Compound & Symmetry & Functional & Result \\
\hline
MnAs4 & C2/m & r²SCAN & unit-cell volume 215.2 Å³; number of atoms in the cell 10; volume per atom 21.52 Å³ \\
K$_{4}$AuCuAs$_{2}$ & C2/m, #12 & MACE-MPA-0 (machine-learned potential) & cell volume V 466.7 Å³; number of formula units Z 2 \\
Cd$_{4}$Se$_{3}$Te & P3m1, #156 & Stillinger-Weber (force field) & cell volume V (8 atoms) 233.3 Å³ \\
Ba$_{5}$P$_{4}$ & Pnma, #62 & r2SCAN+rVV10 & unit cell volume 1161 Å³; number of atoms in the cell 36 \\
HfPt$_{2}$Se$_{4}$Te$_{2}$ & Cm, #8 & r2SCAN+D3(BJ) & volume of the conventional unit cell 438.8 Å³; number of atoms in the cell 18 \\
ScAg$_{2}$ & I4/mmm, #139 & LAK & unit cell volume 119.6 Å³; number of atoms in the cell 6 \\
cubic Cs$_{2}$SnBr$_{6}$ & - & PBE0 & unit cell volume (36 atoms) 1383 Å³ \\
half-Heusler DyNiSb & - & revPBE & unit cell volume (Z = 4) 261.7 Å³; volume per atom 21.81 Å³ \\